monoclinic RbAuI₃ (rubidium gold iodide) (#12) | GGA-PBEsol | volume of the unit cell 781.4 Å³ | number of formula units Z 4
cubic CaCl₂ (calcium chloride) (#227) | DFT-LDA | volume of the unit cell (48 atoms) 1363 Å³ | volume per atom 28.40 Å³
rhombohedral CaCr₄O₈ (calcium chromium oxide) (#166) | r2SCAN+U | volume of the unit cell (hexagonal axes) 483.2 Å³ | number of atoms in the cell 39
tetragonal intermetallic Ca₂In₅Ga (#139) | r²SCAN | volume of the unit cell 396.8 Å³ | number of formula units Z 2 | volume per atom 24.80 Å³
monoclinic KPaCl₆ (potassium protactinium chloride) (#12) | r2SCAN+rVV10 | volume of the unit cell (Z = 2) 494.7 Å³
tetragonal Sr₂ZnTaO₆ (strontium zinc tantalum oxide) (#87) | r2SCAN+rVV10 | volume of the unit cell (20 atoms) 249.0 Å³
tetragonal Bi₂OS₂ (#129) | vdW-DF-C09 | volume of the unit cell 219.4 Å³ | number of atoms in the cell 10
monoclinic Ga₃BNAs₃ (#8) | DFT-LDA | volume of the unit cell 273.7 Å³ | number of atoms in the cell 16